At the r2SCAN with HSE06 band edges level, O on P's site in Ca2CuZn2P3 (space group P63/mmc) (site 4f at 1/3 2/3 0.07, in the growth that favours it most) (remark: further charges may be stable) shows a midgap formation energy of 2.26 eV.
At the r2SCAN level, orthorhombic Y3Ga9Al2 (space group Immm, No. 71) (remark: metallic, and in good metals electrons carry most of the heat) shows a K/μ of 1.97, a speed of longitudinal sound waves of 4.70 km/s, a transverse sound velocity of 2.59 km/s, a Debye sound velocity vD of 2.88 km/s, a Debye temp. of 323 K and an amorphous limit of the lattice thermal conductivity of 0.78 W/m·K.